Q: What does PBE0 give for the Ca-Ca pair (CaZr–CaZr) in m-ZrO₂ (remark: the host may rearrange around Ca_Zr–Ca_Zr(0); the host may rearrange around Ca_Zr–Ca_Zr(-1))?
A: The transition level above valence band (0/-1) is 1.20 eV.

Q: What does r2SCAN+rVV10 give for monoclinic Cs₃IBr in P2₁/m?
A: The mean Bader basin volume (Cs) is 56.6 Å³, the mean Bader basin volume (I) is 64.0 Å³ and the mean Bader basin volume (Br) is 51.0 Å³.

Q: What does r2SCAN+rVV10 give for monoclinic C₁₂H₁₈N₂O₂ in P2₁/c?
A: The field gradient Vzz (O) is -14.1 ×10²¹ V/m², the field gradient's asymmetry (O) is 0.39, the quadrupole coupling size (O) is 8.70 MHz, the highest NQR line (O) is 2.54 MHz, the field gradient Vzz (N) is -8.12 ×10²¹ V/m² and the field gradient's asymmetry (N) is 0.07.

Q: What does r²SCAN give for tetragonal FeCu₃Zn₄ in P4/mmm?
A: The mean Bader basin volume (Fe) is 12.6 Å³, the mean Bader basin volume (Cu) is 12.5 Å³ and the mean Bader basin volume (Zn) is 12.4 Å³.